Computed values

According to MACE-MPA-0 (machine-learned potential), Pd₅Pb (R32) has a conventional cell volume (hexagonal axes) of 302.4 Å³, a number of formula units Z of 3 and a volume per atom of 16.80 Å³. According to PET-OMAD-S (machine-learned potential), Pt4AlTlP3I3 (P3m1) has a volume of the conventional unit cell of 254.6 Å³, a number of formula units Z of 1 and a volume per atom of 21.22 Å³.